Simulation summary

| Compound | Symmetry | experiment | Functional | Result |
|---|---|---|---|---|
| CaCr2O(PO4)2 | Pnma | - | r2SCAN+U | computed band gap 2.21 eV |
| rhombohedral neodymium aluminate | - | formation enthalpy = -1794.1 kJ/mol (perovskite, 298 K) | HSE06+D3 | formation energy -3.53 eV per atom |